Simulation summary

| Compound | Space group | Theory | Remark | Result |
|---|---|---|---|---|
| Ti5VN8 | F-43m | r²SCAN | - | bulk modulus K 248 GPa |
| glassy Co$_{77}$P$_9$Ta$_{14}$ | - | r²SCAN | a learned potential made the glass; some cells are partly ordered | specific heat capacity in the harmonic approximation at 500 K 0.329 J/(g K); specific heat capacity in the harmonic approximation at 600 K 0.332 J/(g K) |